DFT results

When Ca2Ag3AuGe2S4Se4 (P2) is calculated with PBEsol+D3 (remark: doubtful: it includes the strain energy of another functional's geometry), the formation energy referenced to the C2 phases of CaAu2GeS2Se2 and CaAg2GeS2Se2 is 9.286 meV atom⁻¹.